When InSe (P63mc) is calculated with r2SCAN+rVV10, the density is 5.45 g/cm³, the energy above competing phases is -41 meV/atom and the cohesive energy is 3.33 eV/atom. In experiments on InSe (rhombohedral, R3m), the density is 5.59 g/cm³.
We ran r2SCAN+U+rVV10 on BiTi$_2$O$_5$ (C2/m, no. 12) and found that its density is 5.75 g/cm³ and its energy above competing phases is 88 meV/atom.
When YRhWO6 (P212121) is calculated with r²SCAN, the density is 7.45 g/cm³, the energy above competing phases is 69 meV/atom and the cohesive energy is 6.20 eV/atom.
When AgV$_2$O$_6$ (P$\bar{1}$, no. 2) is calculated with r2SCAN+U, the density is 4.87 g/cm³ and the energy above competing phases is 7 meV/atom.
We ran r2SCAN+rVV10 on NiAs$_2$S$_4$ (Fd$\bar{3}$m, no. 227) and found that its density is 4.31 g/cm³, its energy above competing phases is 181 meV/atom, its cohesive energy is 3.44 eV/atom and its states at Fermi level is 0.47 per eV per atom.
We ran r²SCAN on Zr$_2$Mo (C2/m, no. 12) and found that its density is 7.53 g/cm³.
We ran GGA-PBEsol on strontium hafnate (R$\bar{3}$c, no. 167) and found that its density is 7.747 g/cm³, its mean distance to the nearest neighbour is 2.157 Å, its lattice constant a is 5.769 Å, its lattice constant c is 14.02 Å and its mean distance from the Hf site to its 6 nearest neighbours is 2.067 Å. Measurements on SrHfO3 (perovskite) find a density of 7.74 g/cm³ (from unit-cell volume).
We ran r2SCAN+rVV10 on glassy In$_{17}$S$_{74}$Sb$_9$ and found that its density is 3.494 g/cm³, its mean bond length is 2.448 Å and its formation energy is -0.249 eV/atom.
When Ag3AsS4 (Pmn21) is calculated with r2SCAN+rVV10, the density is 5.02 g/cm³, the energy above competing phases is 10 meV/atom and the cohesive energy is 3.24 eV/atom.
When SrBi2O6 (P-31m) is calculated with r²SCAN, the density is 6.92 g/cm³, the energy above competing phases is 21 meV/atom and the cohesive energy is 4.09 eV/atom.
We ran r²SCAN on Ba$_{16}$O$_{15}$(O$_2$) (R$\bar{3}$m, no. 166) (NSP calculation) and found that its density is 5.88 g/cm³ and its cohesive energy is 5.12 eV/atom.
We ran r²SCAN on Ag$_2$HgSiSe$_2$Te$_2$ (Pm, no. 6) and found that its density is 6.240 g/cm³, its mean distance to the nearest neighbour is 2.499 Å, its lattice constant a is 7.436 Å, its lattice constant b is 8.630 Å, its lattice constant c is 7.551 Å and its β of the conventional cell is 109.6 °.